Calculated properties

Ti2Mn3Ge [P63/mmc] was studied in r2SCAN meta-GGA, where its density equals 6.51 g/cm³, its atomization energy per atom equals 4.11 eV atom⁻¹ and its D(E_F) equals 0.58 per eV per atom.